Calculated properties

Compound; Space group; Method; Result
Ga2ZrBr4Cl2; C2/m, #12; r2SCAN+rVV10; "4s-projected electron count per Ga site in the occupied bands 1.9; band center ε_4s − E_VBM of occupied Ga states -2.65 eV; 4p-projected electron count per Ga site in the occupied bands 0.8; 4d-projected electron count per Zr site in the occupied bands 2.5; 4p-projected electron count per Br site in the occupied bands 5.3; band center ε_4p − E_VBM of occupied Br states -1.98 eV"
Pt(111) coating on scheelite-type SrMoO4(001); -; r2SCAN+rVV10; interfacial distance 2.17 Å